Calculations on triclinic C$_{4}$H$_{32}$N$_{2}$O$_{20}$P$_{4}$Zn [P$\bar{1}$] with r2SCAN+rVV10 shifted to the HSE06 gap yield a refractive index n (λ → ∞) of 1.54, a high-frequency dielectric constant of 2.39, a refractive index at 589 nm of 1.55, a Δn (long-wavelength limit) of 0.036, a birefringence Δn at 589 nm of 0.036 and a reciprocal dispersive power of 78.
Calculations on monoclinic TiNb$_{2}$CN$_{2}$ [Cm] with SevenNet-l3i5 (machine-learned potential) yield an atomic volume of 11 Å^3/atom.
With r2SCAN shifted to the HSE06 gap, we obtain for hexagonal BaZrGe$_{3}$O$_{9}$ [P$\bar{6}$c2] an energy at which direct absorption first reaches 1 per micrometre of 6.21 eV, a calculated absorption onset energy minus bandgap of 0.60 eV, an energy at which direct absorption first reaches 10 per micrometre of 6.59 eV, a direct absorption coefficient at 589 nm of 0.00 per μm and an ideal solar cell efficiency for a 0.5 μm thick absorber with direct absorption only of 0.0 %.
Calculations on ScIrGa2 [P21/m] with r2SCAN meta-GGA yield a calculated bandgap energy of 0.0 eV.
With DFT (PBEsol), we obtain for monoclinic NaClF$_{2}$ [C2/m] a softest optical mode frequency at q = 0 (negative if unstable) of 135.2 cm-1, an orientationally averaged electronic relative permittivity ε$_{r}$,∞ of 2.316 and a mean long-wavelength refractive index of 1.522.
Calculations on triclinic C$_{16}$H$_{14}$F$_{3}$NO$_{3}$ [P$\bar{1}$] with r2SCAN+rVV10 shifted to the HSE06 gap yield an energy at which direct absorption first reaches 1 per micrometre of 4.70 eV, a calculated absorption onset energy minus bandgap of 0.32 eV, an energy at which direct absorption first reaches 10 per micrometre of 4.81 eV, a direct absorption coefficient at 589 nm of 0.00 per μm and an ideal solar cell efficiency for a 0.5 μm thick absorber with direct absorption only of 0.0 %.
With r2SCAN+rVV10 shifted to the HSE06 gap, we obtain for hexagonal La-Mg-Bi compound LaMg$_{3}$Bi$_{3}$ [P6$_{3}$/m] a refractive index n (λ → ∞) of 3.44, a high-frequency dielectric constant of 11.8, a refractive index at 589 nm of 4.45, a Δn (long-wavelength limit) of 0.278, a birefringence Δn at 589 nm of 0.204 and an energy at which direct absorption first reaches 1 per micrometre of 1.12 eV.
With DFT (PBEsol), we obtain for orthorhombic strontium copper bismuth sulfide (SrCuBiS$_{3}$) [Cmcm] (remark: without LO-TO splitting) a highest phonon wavenumber at q = 0 (without LO–TO splitting) of 272 cm-1.